DFT results

Ga<sub>7</sub>Pt<sub>3</sub> [Im-3m, No. 229], (110) facet by r2SCAN meta-GGA => work function 4.30 eV
alpha-Ti<sub>2</sub>O<sub>3</sub>, (0001) facet, 9.3 Å slab by DFT (PBE) => work function 3.19 eV; vs expt.: Ti2O3 (R-3c): work function = 3.9 eV (single crystal, (10-12) face, UHV cleaved)
ScZr2Po4Te2 [P2/m], (001) surface by r2SCAN+rVV10 => work function 5.51 eV
ZrHf<sub>2</sub>Se<sub>3</sub>Te<sub>3</sub>, As<sub>Te</sub> center (site 1 of 3) in a sheet, 16.7% As-doped by DFT (PBEsol) => work function 5.30 eV
MnCoAs<sub>2</sub> [Pmn2<sub>1</sub>, No. 31], (100) facet, 5.2 Å slab by DFT (PBE) => work function 4.55 eV
Au<sub>3</sub>Mg [I4/mmm, No. 139], (114) facet by r2SCAN meta-GGA => work function 4.67 eV
FeCl<sub>2</sub> [R-3m, No. 166], freestanding sheet, 1 monolayer by DFT-LDA => work function 5.68 eV
AlCuTi<sub>2</sub> [Pmmm, No. 47], (110) facet, 9.2 Å slab by DFT (PBEsol) => work function 4.38 eV
V<sub>2</sub>ThSi<sub>2</sub> [I4/mmm, No. 139], (103) facet by r2SCAN meta-GGA => work function 3.66 eV
fcc Cu, (100) facet by DFT (PBE) => work function 4.54 eV; vs expt.: work function = 4.5 eV (single crystal, (100) face)
CaBe2Ge2-type Pt<sub>2</sub>LaGe<sub>2</sub>, (101) facet by r2SCAN meta-GGA => work function 3.10 eV
ordered W<sub>0.5</sub>Mo<sub>0.5</sub>Se<sub>2</sub>, P<sub>Se</sub> center (next to 2 Mo and 1 W) in a sheet, 1 out of 24 by DFT (PBEsol) (remark: doubtful) => work function 5.39 eV